Simulation summary

With r2SCAN+rVV10 shifted to the HSE06 gap, we obtain for Na2As2Se5 (C2/m) a direct absorption onset at α = 10 μm⁻¹ of 0.67 eV and an ideal solar cell efficiency η (thickness L = 0.5 μm, direct absorption) of 19.3 %.
With r2SCAN+rVV10 with HSE06 band edges, we obtain for the Rb_Y defect in YRbS2 (R-3m, no. 166) (remark: further charges may be stable) a 300 K emission peak width (FWHM) for capture of a CBM electron by the -1 charge state of 0.41 eV.
Calculations on AuCs4H2Cl (P2/m, no. 10) with r2SCAN+rVV10 shifted to the HSE06 gap yield a long-wavelength limit of the optical refractive index n∞ of 1.82, a high-frequency dielectric constant of 3.30, a n(589 nm) of 1.90, a long-wavelength birefringence of 0.016, a birefringence at a wavelength of 589 nm of 0.029 and an Abbe value of 11.
Calculations on Al3ScBa6O12 (Amm2, no. 38) with DFT (PBEsol) yield a theoretical band gap of 1.48 eV.
With HSE06 hybrid DFT, we obtain for In6Pt4Ba (I-42m, no. 121) a density of states within about 0.4 eV of the Fermi energy of 0.292 states/eV per atom.
Calculations on Bi2GaSr (P4/nmm, no. 129) with r2SCAN+rVV10 yield an absorption cross section per unit volume of a small sphere in water from 400 to 700 nm of 11 μm²/μm³ and an absorption cross section per unit volume of a small sphere in water from 700 to 1350 nm of 6.5 μm²/μm³.
With r2SCAN meta-GGA, we obtain for SnIrRhTi (I-4m2, no. 119) a shear modulus G of 92.8 GPa, an elastic modulus of 244 GPa, a Poisson's ratio of 0.32, a ρ of 12.3 g/cm^3, an incompressibility K of 220 GPa and a universal anisotropy index (5G_V/GR + KV/KR − 6) of 0.56.
Calculations on InAg4Ba2Ge3 (P-4m2, no. 115) with r2SCAN meta-GGA yield a nearest-neighbour Ag–Ge distance of 2.65 Å, a nearest-neighbour Ag–In distance of 2.79 Å and a nearest-neighbour Ba–Ge distance of 3.50 Å.
Calculations on RhZn2F8 (C2/m, no. 12) with r2SCAN meta-GGA yield a VB effective density of states at 300 K of 3e+20 per cm³, a VB1–VB2 splitting in the spin channel of the VBM of 0.04 eV and an energy separation between the spin-up and spin-down valence-band maxima of 0.27 eV.
With HSE06+SOC, we obtain for LaSrAsTe (R3m, no. 160) a thermoelectric power of the undoped crystal at 600 K with density-of-states scattering of 195 μV K⁻¹ and a thermoelectric power of the undoped crystal at 900 K with density-of-states scattering of 11 μV K⁻¹.
Calculations on Cr5Te6Se2 (C2/m, no. 12) with r2SCAN meta-GGA yield a main component Vzz of the EFG tensor at Se of -3.33 ×10²¹ V/m² and an asymmetry parameter η of the Se EFG tensor of 0.75.
With r2SCAN meta-GGA, we obtain for Eu2O2(SO4) (C2/c) an absorption cross section per unit volume of a small sphere in water from 400 to 700 nm of 4.1 μm²/μm³ and an absorption cross section per unit volume of a small sphere in water from 700 to 1350 nm of 4.0 μm²/μm³.
Calculations on Rb3ICl2 (P-3m1) with r2SCAN+rVV10 yield a hull distance of 15 meV per atom, a cohesive energy of 3.17 eV per atom, a ρ of 3.21 g/cm^3 and a ΔHf (incl. SOC) of -2.072 eV per atom.
Calculations on Ba6SbPo2I3 (C2/m) with r2SCAN+rVV10 yield a Ba-5d N(EF) per eV per Ba atom of 0.66, a Sb-5s N(EF) per eV per Sb atom of 0.001, a Sb-5p N(EF) per eV per Sb atom of 0.050, a Po-6p N(EF) per eV per Po atom of 0.036 and an I-5p N(EF) per eV per I atom of 0.029.
With DFT (PBEsol), we obtain for TaBa2S2Se2 (I4/mmm, no. 139) a density of states within about 0.2 eV of the Fermi energy of 0.473 states/eV per atom.
With r2SCAN with HSE06 band edges, we obtain for the La3Sn7/ZnSe(001) contact (remark: this method failed its lab check) an electron Schottky barrier of 0.51 eV and a hole Schottky barrier of 1.78 eV.
With r2SCAN meta-GGA, we obtain for As on Si's site next to Mg on Si's site in alpha-quartz SiO2 (P3221) (remark: As_Si–Mg_Si(-3) has rearranged away from the named sites; the host may rearrange around As_Si–Mg_Si(-3); As_Si–Mg_Si(-3) may not be converged) a metastable transition level ε(−2/−3) measured from the VBM of 5.44 eV.
With r2SCAN meta-GGA, we obtain for Ir4Co5 (I4/mmm, no. 139) a D(EF) of 1.08 per eV per atom.
Calculations on an electron trapped by its own lattice distortion in quartz-type boron arsenate with r2SCAN meta-GGA yield an energy gain of the trapped state over the delocalized state of 1.42 eV, an energy level below the conduction band minimum of 3.61 eV and a lattice distortion energy of 2.19 eV.
With r2SCAN+rVV10, we obtain for ThSb (thorium monoantimonide) (Fm-3m, no. 225) a Th-6d N(EF) per eV per Th atom of 0.81, a Th-5f N(EF) per eV per Th atom of 0.47, a Sb-5s N(EF) per eV per Sb atom of 0.006 and a Sb-5p N(EF) per eV per Sb atom of 0.099.
With r2SCAN+U, we obtain for VZnSiO5 (P-1, no. 2) an avg. on-site spring constant k of Zn of 159 N/m, an avg. on-site spring constant k of V of 383 N/m, an avg. on-site spring constant k of Si of 689 N/m and an avg. on-site spring constant k of O of 289 N/m.
Calculations on Ti3SiC2(0001) on Cu3VS4(110) with r2SCAN+rVV10 with HSE06 band edges (remark: this method failed a lab check: a barrier's change between two metals on one substrate) yield an electron Schottky barrier of 0.474 eV and a hole Schottky barrier of 1.53 eV.
With r2SCAN with HSE06 band edges, we obtain for ZrO2 with a crystalline V3TiN4 overlayer, with 4.5 interfacial O atoms per nm² (remark: a learned potential made the glass; doubtful) a hole Schottky barrier of 2.801 eV.
With r2SCAN+rVV10, we obtain for the Sb_Bi defect (site 1 of 2) in BiS2 (bismuth disulfide) (C2/m, no. 12) (1 in every 12 substituted) (remark: doubtful: it includes the strain energy of another functional's geometry) a substitutional energy of 0.36 eV.